First-principles data

When SrCuSn$_{2}$ (Cmcm) is calculated with r²SCAN, the ρ(300 K) is 23.0 micro-ohm cm.